First-principles data

SrSb$_{2}$ in Pnma, No. 62 by r2SCAN+rVV10 => ρλ product along the least favorable axis 260 ×10⁻¹⁶ Ω m²
Nb$_{2}$CrMn in P4/mmm, No. 123 by r2SCAN => ρλ product along the least favorable axis 9.43 ×10⁻¹⁶ Ω m², current spin polarisation P -13 %